1. Al1 Ga1 In2 O6 (space group R3, rhombohedral): GGA-PBE unit-cell volume (hexagonal axes) 331.6 Å³, number of formula units Z 3
2. P2 Pd3 S8 (space group P-3m1, trigonal): GGA-PBEsol unit-cell volume 302.9 Å³, number of atoms in the cell 13
3. RbAuCl4 (space group C2/c): HSE unit-cell volume (Z = 4) 769.4 Å³
4. WMn3B4 (space group Pm): r²SCAN unit-cell volume (Z = 1) 72.48 Å³